Simulation summary

At the r2SCAN+rVV10 shifted to the HSE06 gap level, K$_2$LaBiTe$_4$ (P2/m) shows a n(589 nm) nearly ⊥ ab of 2.98, a real part of the refractive index at 589 nm with the electric field 5° off the a axis of 3.44 and a refractive index along the b axis at 589 nm of 3.63. At the r2SCAN+rVV10 shifted to the HSE06 gap level, LaAsTe (Pnma) shows a refractive index along the a axis at 589 nm of 4.18, a refractive index along the b axis at 589 nm of 4.33 and a refractive index n$_c$ at 589 nm of 3.73. At the r2SCAN shifted to the HSE06 gap + spin-orbit coupling level, Na$_4$AgAt$_5$ (R$\bar{3}$m) shows a refractive index at 589 nm (E ⊥ c) of 2.37 and a refractive index n$_c$ at 589 nm of 2.34. According to r2SCAN+U+rVV10 shifted to the HSE06 gap, Cu$_2$FeI$_4$ (I$\bar{4}$2m) has a refractive index at 589 nm (E ⊥ c) of 2.34 and a refractive index n$_c$ at 589 nm of 2.39.